compound	symmetry	functional	calculated band gap [eV]
tetragonal Sr6ZnAl intermetallic	I4/mmm, #139	r²SCAN	0.00